Simulation summary

crystal & symmetry & method & magnetization due to electron spin [T] & expt. \\
\hline
ZnRh3Fe2 & P4/mmm, #123 & r²SCAN+SOC & 1.33 & - \\
FeCaP & P4/nmm, #129 & r²SCAN+SOC & 0.65 & - \\
L12 Ni3Fe & - & r²SCAN+SOC & 1.43 & saturation magnetisation = 1.21 T (aged for maximum atomic ordering, approximate value) \\
Al3CrSc2 & P63/mmc, #194 & r²SCAN+SOC & 0.35 & - \\
VRbFr2F6 & R-3m, #166 & r²SCAN+SOC & 0.12 & - \\
InPd14Rh & Amm2, #38 & r²SCAN+SOC & 0.26 & - \\
PdNiCo & I4mm, #107 & r²SCAN+SOC & 0.95 & - \\
Pt3Ni4Fe & Immm, #71 & r²SCAN+SOC & 0.88 & - \\
Co12ZrB6 & R-3m, #166 & r²SCAN+SOC & 0.60 & - \\
CoCrB & Fmmm, #69 & r²SCAN+SOC & 0.44 & - \\
NiCo6Fe & Amm2, #38 & r²SCAN+SOC & 1.92 & - \\
EuCs2I4 & I4/mmm, #139 & r²SCAN+SOC & 0.22 & - \\
Ni14VGe & P4/mmm, #123 & r²SCAN+SOC & 0.42 & - \\
RuFe4W & F-43m, #216 & r²SCAN+SOC & 1.54 & - \\
FeNi5Ir6 & Immm & r²SCAN+SOC & 0.13 & - \\
Co4BaB4 & P42/n, #86 & r²SCAN+SOC & 0.24 & - \\